DFT results

compound, space group, method, result
hexagonal Hf2CSb, P6_3/mmc, OFR2, conventional cell volume (Z = 2) 136.5 Å³
monoclinic Ga2AlAg3O6, C2/m, DFT-PBEsol, conventional cell volume (24 atoms) 278.1 Å³